First-principles data

r2SCAN run on AuCu₈ (I4/mmm) finished: cell volume (18 atoms) = 218.9 Å³
r2SCAN run on HfZrMo₄ (F-43m) finished: cell volume = 433.4 Å³, number of formula units Z = 4
r2SCAN run on LiAlSi (F-43m) finished: cell volume (12 atoms) = 207.1 Å³, volume per atom = 17.26 Å³
r2SCAN run on Rh2CuAl3 (P3m1) finished: cell volume (Z = 1) = 84.09 Å³
PET-OMat-S (machine-learned potential) run on In3Ga2PAs4 (R3m) finished: cell volume (hexagonal axes) = 801.3 Å³, number of formula units Z = 3, volume per atom = 26.71 Å³
r2SCAN+rVV10 run on Fe₅AsS₄ (P4/n) finished: cell volume (Z = 2) = 372.2 Å³, volume per atom = 18.61 Å³
WC run on Ca₂Sc₂O₅ (C2/m) finished: cell volume = 229.4 Å³, number of formula units Z = 2
r2SCAN+D3(BJ) run on ordered GaTe₀.₅Se₀.₅ (P6₃mc) finished: cell volume = 219.6 Å³, number of atoms in the cell = 8